{"formula": "intermetallic AcZn(1 1 0)", "sg": "Pm-3m", "xc": "DFT-r2SCAN", "work function [eV]": 2.97}
{"formula": "intermetallic PdPtZn", "sg": "Cmcm", "xc": "DFT-r2SCAN", "mean interband ε2 from 800 to 2500 nm": 22}
{"formula": "P4/mbm Hf3Si2(110) on F-43m GaSb(110)", "xc": "r²SCAN+rVV10", "remark": "this method failed a lab check: work of separation", "work of separation [J/m²]": 2.52}
{"formula": "Ga3AsS3", "sg": "Cm", "xc": "r²SCAN+SOC", "undoped Seebeck coefficient (900 K) [μV/K]": -372}
{"formula": "Sc3RuRh2Si3 (scandium ruthenium rhodium silicide)", "sg": "Amm2", "xc": "DFT-r2SCAN", "elastic constant (C44) [GPa]": 99.8, "elastic constant (C55) [GPa]": 111, "elastic constant (C66) [GPa]": 110}
{"formula": "La12In3Al", "sg": "P4/mmm", "case": "Y substituting for La (site 3 of 5), 1 in 24", "xc": "DFT-PBEsol", "density of states within about 0.4 eV of the Fermi level [states/eV per atom]": 1.207}
{"formula": "intermetallic Ag4Au5Ga", "sg": "P-1", "xc": "DFT-r2SCAN", "states at Fermi level with spin-orbit coupling [per eV per atom]": 0.28}
{"formula": "intermetallic W3Cr", "sg": "Fm-3m", "xc": "DFT-r2SCAN", "nearest neighbours (W–Cr) [Å]": 2.68, "nearest neighbours (W–W) [Å]": 2.68}